Computed values

Within r²SCAN, monoclinic ScHf2As3 [C2/m, #12] is found to have a ΔE_hull of 39 meV/atom, a cohesion energy of 5.49 eV atom⁻¹, a Fermi-level density of states of 0.33 per eV per atom, an unenhanced Sommerfeld coefficient γ of 4.62 mJ/(mol K²), a density ρ of 8.46 g/cm3 and a spin-orbit-corrected formation energy per atom of -1.268 eV atom⁻¹.
tetragonal LaNi4Ga8 [I4/mmm, #139] was studied in r²SCAN, where its ΔE_hull equals 97 meV/atom, its cohesion energy equals 3.90 eV atom⁻¹, its Fermi-level density of states equals 0.36 per eV per atom, its unenhanced Sommerfeld coefficient γ equals 10.9 mJ/(mol K²) and its density ρ equals 8.09 g/cm3.
cubic Ca2AuBi [Fm-3m, #225] was studied in PET-OMAD-S (machine-learned potential), where its lowest Γ-point phonon frequency excluding acoustic modes (imaginary reported as negative) equals 41.50 1/cm, its average linear thermal expansion coefficient at room temperature equals 25.18 ×10⁻⁶ K⁻¹, its Grüneisen coefficient at a temperature of 300 K equals 2.254, its C_P(T = 300 K) equals 102.16 J/(mol K) and its entropy S at T = 298.15 K equals 194.96 J/(mol K).
Mn3B4 [Immm] was studied in PBEsol+DMFT, where its Sommerfeld coefficient equals 104.93 mJ/(mol K²).